{"compound": "BiPt₄Sb₃Se₄", "space_group": "#8", "method": "DFT (r2SCAN)", "avg. distance from Sb to its 4 NNs [Å]": 2.659, "avg. distance from Bi to its 4 NNs [Å]": 2.756}